[r2SCAN] Fe0.25Cr0.75 (Im-3m), random alloy (remark: One of its two starts of the spins gave no result, and may have been far lower, so its energies are only upper limits): mixing enthalpy ΔH_mix = 217.7 meV/atom, interaction parameter Ω = 1.161 eV per shared site, density = 6.94 g/cm³, volume expansion relative to Vegard's rule = 0.0 %